Simulation summary

Task: estimate the r2SCAN meta-GGA result for Sb-doped NiSi(100)/Si(111) interface (Sb on Si site) (1.3×10¹⁴/cm²) (remark: the contact is strongly strained; an idealized interface; this method failed its lab check).
Answer: relative energy E_rel on an interior Si lattice site (main interface site taken as zero) 0.58 eV, substitutional dopant energy in the sixth silicon atomic layer from the interface, referenced to the primary interface site 0.41 eV, E_rel (substitutional, Si atomic layer 3, main interface site = 0) 0.15 eV, energy at the substitutional site in the second Si atomic layer relative to the main interface site 0.15 eV, relative energy when substituting for Si in the first Si atomic layer (main interface site = 0) 0.00 eV and energy change on moving the impurity from the main interface site to the Si site in the bulk of NiSi 0.86 eV